DFT results

cubic Ca3BiBr3 (Pm-3m, No. 221)
functional: r²SCAN+rVV10 shifted to the HSE06 gap
absorption coefficient at 589 nm from direct transitions: 0.00 per μm
ideal solar conversion efficiency of a 0.5 micron thick PV cell without phonon-assisted absorption: 14.2 %